First-principles data

formula; symmetry; functional; lightness (L*); colour parameter a*; CIE 1976 b* coordinate; CIELAB chroma
Sr2Pt4Zn3Ge; P-4m2; r²SCAN; 81; -2; 7; 8
MgNi2RuC; P4/mmm; r²SCAN; 80; -2; 12; 13
La5Ru2Pd; I4/mcm; r²SCAN; 82; -1; 4; 4
Ca5Pd4Pt; P4/mmm; r²SCAN; 86; 1; 16; 16
ZrRh4Zn3; R-3m; r²SCAN; 76; 4; 0.00; 4
La6SnP2Se3; C2/m; r²SCAN+rVV10; 57; -1; -8; 8
Ba2Pd4InGe3; P-4m2; r²SCAN; 84; -6; 22; 23
Ti4FeCo; P4/mmm; r²SCAN; 79; -1; 3; 3